Calculated properties

Rb2AuH5 [I4mm]; PET-OMAD-S (machine-learned potential); unit cell volume (16 atoms): 308.4 Å³
potassium uranate [I4/mmm, #139]; rVV10+U; cell volume V (Z = 2): 254.5 Å³